Crystal	Symmetry	System	Theory	Remark	Result
O<sub>7</sub>Rb<sub>2</sub>Se<sub>3</sub>	P-1, No. 2	-	r2SCAN	-	energy spacing of the two uppermost valence bands 0.01 eV
TaNb<sub>2</sub>Fe<sub>5</sub>B<sub>2</sub> (tantalum niobium iron boride)	P4/mbm, No. 127	-	r2SCAN	-	spontaneous magnetization 0.038 T; spin polarization ratio at the Fermi level 6 %
Cl<sub>2</sub>GaI<sub>2</sub>Y	P-1, No. 2	-	rVV10	doubtful	average electron effective mass 1.20 m0
Y2RhIrGa2	Pmc21	193Ir Mössbauer spectrum	r2SCAN	-	δ<sub>IS</sub> (Ir, rel. to Ir metal) 0.62 mm/s
ordered Ge<sub>0.375</sub>Si<sub>0.625</sub>	P-4m2, No. 115	silicon-site phosphorus (P<sub>Si</sub>) (next to 2 Ge and 2 Si), 1 in 20	r2SCAN	-	unit cell dimension a 3.918 Å; cell length c 10.89 Å; ⟨d<sub>NN</sub>⟩ (dopant site, 4-fold coordination) 2.374 Å; lattice volume change on a per-atom basis -0.581 %
LaPd<sub>2</sub>Sn<sub>2</sub> intermetallic	P2<sub>1</sub>/m, No. 11	-	r2SCAN	-	Bader partial charge averaged over La sites 1.60 e; Bader partial charge averaged over Pd sites -0.93 e; Bader partial charge averaged over Sn sites 0.13 e
AsBa<sub>2</sub>H	P4/nmm, No. 129	-	PET-OMat-S (machine-learned potential)	without LO-TO splitting	ω<sub>max</sub>(Γ) 884 1/cm
ZnPbF<sub>6</sub> (zinc lead fluoride)	R-3, No. 148	+3% uniaxial strain along [1-100], other dimensions held	G0W0+BSE	-	E<sub>B</sub> of the lowest-lying direct exciton 0.992 eV; BSE refractive index at 589 nm 1.578
PtCuZn<sub>3</sub> intermetallic	C2/c, No. 15	-	r2SCAN	-	imaginary part of the dielectric constant due to interband transitions at 0.5 eV 91; imaginary part of the dielectric constant due to interband transitions at 0.75 eV 60; imaginary part of the dielectric constant due to interband transitions at 1 eV 27; imaginary part of the dielectric constant due to interband transitions at 1.25 eV 18; imaginary part of the dielectric constant due to interband transitions at 1.5 eV 17; imaginary part of the dielectric constant due to interband transitions at 2 eV 11
Sn<sub>2</sub>TiO<sub>4</sub> (tin titanium oxide)	P-3m1, No. 164	-	r2SCAN	-	softest optical mode frequency at q = 0 (negative if unstable) -220.1 1/cm
Li<sub>3</sub>Ni<sub>2</sub>O<sub>6</sub>Sb	C2/m, No. 12	-	r²SCAN+U	-	shear modulus 71.2 GPa; tensile modulus 179 GPa; Poisson coefficient 0.26; calculated density 5.27 g/cm³; bulk modulus B 119 GPa; universal anisotropy factor A<sub>U</sub> 1.2
Cs2Th2Se5	Cmce	-	r²SCAN+rVV10	-	shear modulus 18 GPa; tensile modulus 47 GPa
calcium thiosilicate	Pnma, No. 62	at 600 K	r2SCAN	-	third- to second-order force ratio F<sub>3</sub>/F<sub>2</sub> in percent at classical thermal displacements 25; Γ<sub>4ph</sub> as a percentage of Γ<sub>total</sub> for heat-carrying phonons 14; wave-like tunneling share of κ<sub>L</sub> in percent 20
tetragonal WO3	P4/ncc	-0.75% uniaxial strain along [001]	PBEsol	-	median optical excitation energy 4.286 eV; longitudinal stress in uniaxial tension (+) or compression (−) -1.663 GPa
LaInHgSe<sub>3</sub> (lanthanum indium mercury selenide)	Cmcm, No. 63	-	r2SCAN	-	atomic volume 29.9 Å^3/atom
CrEuO<sub>6</sub>Te	P-31c, No. 163	-	r2SCAN	-	first-neighbor distance r(Te–O) 1.93 Å; first-neighbor distance r(Cr–O) 1.97 Å; first-neighbor distance r(Eu–O) 2.39 Å